Simulation summary

Within PBEsol, ordered Hg0.5Mg0.5Te [R3m, no. 160] is found to have a unit cell volume (hexagonal axes) of 407.8 Å³, a number of atoms in the cell of 12 and a volume per atom of 33.99 Å³.

Al8P4Sb3As [R3m, no. 160] was studied in SevenNet-l3i5 (machine-learned potential), where its unit cell volume (hexagonal axes, 48 atoms) equals 1176 Å³ and its volume per atom equals 24.49 Å³.

La6InSe8 [Fm-3m] was studied in HSE06, where its unit cell volume equals 1791 Å³ and its number of atoms in the cell equals 60.

Within r2SCAN+U, YMo3O11 [P21, no. 4] is found to have a unit cell volume of 433.2 Å³ and a number of formula units Z of 2.

Au6Ga2Ge [C2/m, no. 12] was studied in r²SCAN, where its unit cell volume equals 328.5 Å³ and its number of formula units Z equals 2.

Within PET-OMAD-S (machine-learned potential), VMoN2 [P-3m1] is found to have a unit cell volume of 36.39 Å³ and a number of atoms in the cell of 4.

monoclinic lithium hexachloroindate [C2/m, no. 12] was studied in r2SCAN+rVV10, where its unit cell volume (Z = 2) equals 410.8 Å³ and its volume per atom equals 20.54 Å³.

Within r2SCAN+rVV10, NiMnTe3 [P3m1, no. 156] is found to have a unit cell volume of 1837 Å³ and a number of atoms in the cell of 80.

Within r²SCAN, Ge3Si5 [R3m, no. 160] is found to have a unit cell volume (hexagonal axes) of 504.8 Å³ and a number of formula units Z of 3.

AgNi2AuO4 [P-6m2, no. 187] was studied in r2SCAN+U, where its unit cell volume equals 92.24 Å³, its number of atoms in the cell equals 8 and its volume per atom equals 11.53 Å³.

Y4Hf3 [I4/mmm, no. 139] was studied in HSE06, where its unit cell volume equals 397.8 Å³ and its number of formula units Z equals 2.

ordered W0.5Mo0.5O3 [P4mm, no. 99] was studied in MACE-MPA-0 (machine-learned potential), where its unit cell volume equals 116.6 Å³ and its number of atoms in the cell equals 8.

Within PBEsol, Ba2CuO2I [R-3m] is found to have a unit cell volume (hexagonal axes, 18 atoms) of 483.0 Å³.

Sm3Os [Pnma, no. 62] was studied in r²SCAN, where its unit cell volume equals 452.6 Å³ and its number of formula units Z equals 4.

SrHgPBr [Pmm2, no. 25] was studied in PW91, where its unit cell volume (4 atoms) equals 123.0 Å³.

Ni2HfO5 [R-3m] was studied in r2SCAN+U, where its unit cell volume (hexagonal axes, 24 atoms) equals 283.9 Å³.

CdZn3S3Se [R3m] was studied in r2SCAN+rVV10, where its unit cell volume (hexagonal axes) equals 515.0 Å³ and its number of formula units Z equals 3.

Within PBEsol, Ta2Nb2CN3 [C2/m, no. 12] is found to have a unit cell volume of 168.8 Å³ and a number of atoms in the cell of 16.

Cr3MoC2 [Fmm2] was studied in r²SCAN, where its unit cell volume (Z = 4) equals 232.3 Å³.

Within r²SCAN, Ir2Si [Pnma, no. 62] is found to have a unit cell volume (Z = 4) of 162.3 Å³.

Zn2Ge2AsP2Sb [P1, no. 1] was studied in PBEsol, where its unit cell volume equals 178.1 Å³ and its number of formula units Z equals 1.

Within r²SCAN, spinel magnesium scandium sulfide is found to have a unit cell volume (56 atoms) of 1213 Å³.

Within PET-OMat-S (machine-learned potential), Zn2Cd2SeS2Te [Cm, no. 8] is found to have a unit cell volume of 420.8 Å³, a number of formula units Z of 2 and a volume per atom of 26.30 Å³.

Within GAM, LaYOs2Ge2Si4 [Amm2] is found to have a unit cell volume of 348.0 Å³ and a number of atoms in the cell of 20.

Within PET-MAD-S 1.6+D3(BJ) (machine-learned potential), NaH [Fm-3m] is found to have a unit cell volume (8 atoms) of 104.9 Å³.

Hg2MgZn3S6 [Pm, no. 6] was studied in r²SCAN, where its unit cell volume (12 atoms) equals 265.5 Å³ and its volume per atom equals 22.12 Å³.

CoIrSi4 [R-3m, no. 166] was studied in HSEsol+SOC, where its unit cell volume (hexagonal axes, 18 atoms) equals 242.7 Å³ and its volume per atom equals 13.48 Å³.

Hf5CuSn3 [P63/mcm, no. 193] was studied in r²SCAN, where its unit cell volume equals 366.6 Å³, its number of atoms in the cell equals 18 and its volume per atom equals 20.37 Å³.

Within HSE06, GaAl4N2As3 [I-4m2, no. 119] is found to have a unit cell volume (20 atoms) of 342.1 Å³.

Within MACE-MPA-0 (machine-learned potential), Zr6CoAlGa [P-6, no. 174] is found to have a unit cell volume of 179.0 Å³, a number of formula units Z of 1 and a volume per atom of 19.89 Å³.

Mg2LiPd3In2 [P-4m2, no. 115] was studied in PBE, where its unit cell volume equals 137.9 Å³ and its number of formula units Z equals 1.

AuSbTeO6 [P-31c, no. 163] was studied in r²SCAN, where its unit cell volume (Z = 2) equals 250.6 Å³.